Calculated properties

When the neutral V_Ca defect (next to 2 Ag, 6 Ca and 6 Pd) in orthorhombic AgPd5Ca6 [Cmmm] (36-atom cell, from the pure elements) is calculated with optB88-vdW (remark: doubtful: it includes the strain energy of another functional's geometry), the formation energy is 1.82 eV.